Computed values

hybrid DFT (HSE06) predicts that CdZrF6 in Fm-3m has a calculated band gap of 8.20 eV.
r2SCAN with HSE06 band edges predicts that a Cl atom occupying an O lattice site in GaIn<sub>3</sub>O<sub>6</sub> in R-3 (site 18f at 0.02 0.2 0.4, in the growth that favours it most) (remark: further charges may be stable) has a formation energy with Fermi level at valence band top (charge +1) of -1.29 eV and a formation energy with Fermi level at valence band top (charge 0) of 1.68 eV.
r2SCAN+rVV10 gives F-43m InP(110) on I4/mcm SrS2(001), fit 2 a work of separation of 1.42 J/m², a shortest distance across of 2.11 Å and an interface dipole of -1.78 eV.
DFT (PBEsol) gives L12-ordered Pt<sub>3</sub>Cr (-3% biaxial strain in the (110) plane) a density of states within about 0.2 eV of the Fermi level of 1.070 states/eV per atom, a mean Fermi velocity of 3.354 10⁵ m/s, a spin polarisation near the Fermi level of 58.54 %, a largest spin moment on one atom of 2.611 μB, a magnetocrystalline anisotropy (positive for an easy axis) of -0.635 meV/atom and a magnetocrystalline anisotropy per volume (positive for an easy axis) of -7.261 MJ/m³. As measured, unstrained Pt3Cr (Pm-3m) has an ordered moment of 2.22 μB (for Cr, 300 K, ordered alloy).
DFT (PBEsol) gives TiHfN<sub>2</sub>O in I4mm a calculated smallest direct gap of 1.335 eV.
r2SCAN+rVV10 and r2SCAN gives SnI<sub>2</sub>O<sub>6</sub>F<sub>2</sub> in P2<sub>1</sub> a strongest infrared line of 719 cm-1, a strongest infrared line's intensity of 1751 km/mol, a total infrared intensity of 6670 km/mol and a highest polar longitudinal frequency of 858 cm-1.
r2SCAN+rVV10 with HSE06 band edges gives interstitial H in Zn<sub>5</sub>Te<sub>4</sub>S in Imm2 (in the growth that favours it most) a formation energy with Fermi level at valence band top (charge +1) of 0.91 eV, a formation energy with Fermi level at valence band top (charge 0) of 2.34 eV and a formation energy with Fermi level at valence band top (charge -1) of 2.81 eV.
DFT (PBEsol) predicts that Ti<sub>2</sub>TaN<sub>3</sub> in Amm2 has a density of 8.887 g/cm³, a mean distance to the nearest neighbour of 2.155 Å, a lattice constant a of 2.747 Å, a lattice constant b of 2.888 Å, a lattice constant c of 15.01 Å and a mean distance from the Ti site to its 6 nearest neighbours of 2.155 Å.